First-principles data

orthorhombic Fe<sub>2</sub>Pd<sub>5</sub>Pt intermetallic (space group Pbam) / r2SCAN / formation energy relative to the convex hull 6 meV per atom / atomization energy per atom 4.62 eV atom⁻¹ / N(E<sub>F</sub>) 0.51 per eV per atom / unenhanced Sommerfeld coefficient γ 9.68 mJ/(mol K²) / ρ<sub>calc</sub> 12.06 g/cm3 / ΔE<sub>f</sub> with SOC -0.179 eV atom⁻¹